{"compound": "Ta3Mo", "space_group": "Pmma", "method": "r²SCAN", "450 nm reflectance [%]": 49, "550 nm reflectance [%]": 49, "633 nm reflectance [%]": 53, "650 nm reflectance [%]": 55}
{"compound": "Na6Au2Ga", "space_group": "R-3m", "method": "r²SCAN", "450 nm reflectance [%]": 54, "550 nm reflectance [%]": 36, "633 nm reflectance [%]": 53, "650 nm reflectance [%]": 57}
{"compound": "Hf3InC2", "space_group": "P63/mmc", "method": "r²SCAN", "450 nm reflectance [%]": 46, "550 nm reflectance [%]": 49, "633 nm reflectance [%]": 46, "650 nm reflectance [%]": 46}
{"compound": "TiCuP2", "space_group": "P4/nmm", "method": "r²SCAN", "450 nm reflectance [%]": 50, "550 nm reflectance [%]": 55, "633 nm reflectance [%]": 55, "650 nm reflectance [%]": 55}
{"compound": "Ca2In8Al", "space_group": "P4/mmm", "method": "r²SCAN", "450 nm reflectance [%]": 77, "550 nm reflectance [%]": 77, "633 nm reflectance [%]": 79, "650 nm reflectance [%]": 80}
{"compound": "YPd3", "space_group": "P63/mmc", "method": "r²SCAN", "450 nm reflectance [%]": 52, "550 nm reflectance [%]": 48, "633 nm reflectance [%]": 47, "650 nm reflectance [%]": 46}
{"compound": "TaV4Mo5", "space_group": "P4/mmm", "method": "r²SCAN", "450 nm reflectance [%]": 56, "550 nm reflectance [%]": 59, "633 nm reflectance [%]": 59, "650 nm reflectance [%]": 59}
{"compound": "CaLaAgAl", "space_group": "F-43m", "method": "r²SCAN", "450 nm reflectance [%]": 58, "550 nm reflectance [%]": 59, "633 nm reflectance [%]": 54, "650 nm reflectance [%]": 54}
{"compound": "Sc5TaRu6", "space_group": "Cmmm", "method": "r²SCAN", "450 nm reflectance [%]": 45, "550 nm reflectance [%]": 47, "633 nm reflectance [%]": 44, "650 nm reflectance [%]": 42}
{"compound": "TaV5W6", "space_group": "Immm", "method": "r²SCAN", "450 nm reflectance [%]": 55, "550 nm reflectance [%]": 56, "633 nm reflectance [%]": 57, "650 nm reflectance [%]": 57}
{"compound": "Y4Mg3Ir", "space_group": "P4/mmm", "method": "r²SCAN", "450 nm reflectance [%]": 48, "550 nm reflectance [%]": 48, "633 nm reflectance [%]": 52, "650 nm reflectance [%]": 53}
{"compound": "Ca6InO8", "space_group": "Fm-3m", "method": "r²SCAN", "450 nm reflectance [%]": 7, "550 nm reflectance [%]": 13, "633 nm reflectance [%]": 10, "650 nm reflectance [%]": 9}
{"compound": "Ba2In", "space_group": "I4/mmm", "method": "r²SCAN", "450 nm reflectance [%]": 39, "550 nm reflectance [%]": 52, "633 nm reflectance [%]": 50, "650 nm reflectance [%]": 50}
{"compound": "In5Te6", "space_group": "C2/m", "method": "r2SCAN+rVV10", "450 nm reflectance [%]": 53, "550 nm reflectance [%]": 44, "633 nm reflectance [%]": 36, "650 nm reflectance [%]": 34}
{"compound": "Ba2LaAg6", "space_group": "P6/mmm", "method": "r²SCAN", "450 nm reflectance [%]": 48, "550 nm reflectance [%]": 57, "633 nm reflectance [%]": 57, "650 nm reflectance [%]": 57}
{"compound": "Ir2Zn3", "space_group": "C2/m", "method": "r²SCAN", "450 nm reflectance [%]": 56, "550 nm reflectance [%]": 57, "633 nm reflectance [%]": 58, "650 nm reflectance [%]": 58}
{"compound": "Sr2In", "space_group": "Pnma", "method": "r²SCAN", "450 nm reflectance [%]": 49, "550 nm reflectance [%]": 58, "633 nm reflectance [%]": 54, "650 nm reflectance [%]": 53}
{"compound": "Ba2Pd3Si5", "space_group": "Ibam", "method": "r²SCAN", "450 nm reflectance [%]": 42, "550 nm reflectance [%]": 47, "633 nm reflectance [%]": 51, "650 nm reflectance [%]": 52}
{"compound": "Nb5Ru6Cu", "space_group": "Immm", "method": "r²SCAN", "450 nm reflectance [%]": 61, "550 nm reflectance [%]": 60, "633 nm reflectance [%]": 58, "650 nm reflectance [%]": 57}
{"compound": "MgAg3Zn2", "space_group": "Cmmm", "method": "r²SCAN", "450 nm reflectance [%]": 60, "550 nm reflectance [%]": 61, "633 nm reflectance [%]": 73, "650 nm reflectance [%]": 78}
{"compound": "TiCu7Al5", "space_group": "Imm2", "method": "r²SCAN", "450 nm reflectance [%]": 56, "550 nm reflectance [%]": 56, "633 nm reflectance [%]": 60, "650 nm reflectance [%]": 61}
{"compound": "Mn2ScO6", "space_group": "P-31m", "method": "r2SCAN+U", "450 nm reflectance [%]": 23, "550 nm reflectance [%]": 19, "633 nm reflectance [%]": 17, "650 nm reflectance [%]": 17}
{"compound": "ThCu3Al2", "space_group": "Cmmm", "method": "r²SCAN", "450 nm reflectance [%]": 59, "550 nm reflectance [%]": 60, "633 nm reflectance [%]": 59, "650 nm reflectance [%]": 59}
{"compound": "BiTi4N2S", "space_group": "P-6m2", "method": "r²SCAN", "450 nm reflectance [%]": 53, "550 nm reflectance [%]": 51, "633 nm reflectance [%]": 56, "650 nm reflectance [%]": 56}